Simulation summary

We ran hybrid DFT (HSE06) on N substituting for Ge at the NiGe(101)/Ge(111) interface (1.79 x 10^14 cm^-2) (remark: another sort of site lies lower; an idealized interface; the same calculation in r2SCAN failed its lab check) and found that its Schottky barrier height for electrons is 0.61 eV and its hole Schottky barrier height is 0.14 eV.
When rutile IrO2 (101)/rhombohedral GeTe (11-20) is calculated with r2SCAN+rVV10 with HSE06 band edges (remark: this method failed a lab check: a barrier's change between two metals on one substrate), the Schottky barrier height for electrons is 0.41 eV.